Simulation summary

1. Pu₂B₃C₂ [Cmmm]: r2SCAN cell volume V 172.5 Å³, number of formula units Z 2, volume per atom 12.32 Å³
2. CaPaWO6 [P-31c]: r2SCAN unit cell volume 256.1 Å³, number of atoms in the cell 18
3. SrPd₅ [P6/mmm]: r2SCAN volume of the conventional unit cell (Z = 1) 111.4 Å³, volume per atom 18.56 Å³
4. HfSe₃ [P2₁/m]: HSE06+D3 cell volume V (8 atoms) 189.6 Å³